Calculations on Sc3Ni2Ga in P4/mmm with DFT-r2SCAN yield an rms Fermi velocity of 0.51 ×10⁶ m/s, an Allen–Dynes logarithmically averaged phonon energy of 12 meV, an Allen–Dynes root-mean-square phonon frequency ω_2 of 16 meV, a λ⟨ω²⟩ of 110 meV², a λ-weighted median phonon energy of 10 meV and a high-energy cut-off of the phonon spectrum of 34 meV.